First-principles data

CaReF₆ (R3̄m), in the unit cell of SrReF₆
functional: r²SCAN
minimum optical phonon frequency ω_min at the Γ point (imaginary modes negative): 78.75 cm-1

Pt4Ni6LiAu (I4/mmm)
functional: r²SCAN
remark: doubtful
minimum optical phonon frequency ω_min at the Γ point (imaginary modes negative): 67.15 cm-1